titanium oxide (TiO₂) in I4/mmm, #139 was studied in r2SCAN, where its cell volume (Z = 8) equals 600.6 Å³. Si₂S₃ in R3̄m, #166 was studied in LDA, where its cell volume (hexagonal axes) equals 251.5 Å³ and its number of atoms in the cell equals 15. RbFeGaF6 in P312 was studied in MACE-MPA-0 (machine-learned potential), where its cell volume equals 157.9 Å³, its number of atoms in the cell equals 9 and its volume per atom equals 17.55 Å³. LaLuO3 in P3m1 was studied in SevenNet-0 (machine-learned potential), where its cell volume (Z = 1) equals 73.78 Å³ and its volume per atom equals 14.76 Å³.